Computed values

Within r2SCAN+rVV10, InSnBr₃ (R-3) is found to have an In 5s PDOS per atom integrated over occupied states of 1.8, an occupied In 5s band center relative to the valence band maximum of -2.55 eV, an In 5p PDOS per atom integrated over occupied states of 0.9, a Sn 5s PDOS per atom integrated over occupied states of 1.9, an occupied Sn 5s band center relative to the valence band maximum of -5.31 eV and a Sn 5p PDOS per atom integrated over occupied states of 1.5. YSc2Ni4Si4 (Immm) was studied in r2SCAN meta-GGA, where its Si 3p PDOS per atom integrated over occupied states equals 3.2 and its mean energy of the filled silicon 3p states measured from the Fermi level equals -3.31 eV. Within r2SCAN+rVV10, K2PaUS6 (P4/mmm) is found to have a U 5f PDOS per atom integrated over occupied states of 2.9, an occupied U 5f band center relative to the valence band maximum of -1.08 eV, a S 3p PDOS per atom integrated over occupied states of 4.5 and an occupied S 3p band center relative to the valence band maximum of -2.07 eV. Zn(BF₄)₂ (C2/c) was studied in r2SCAN+rVV10, where its Zn 3d PDOS per atom integrated over occupied states equals 10, its occupied Zn 3d band center relative to the valence band maximum equals -2.71 eV, its B 2p PDOS per atom integrated over occupied states equals 0.8, its occupied B 2p band center relative to the valence band maximum equals -4.62 eV, its F 2p PDOS per atom integrated over occupied states equals 5.5 and its occupied F 2p band center relative to the valence band maximum equals -2.45 eV.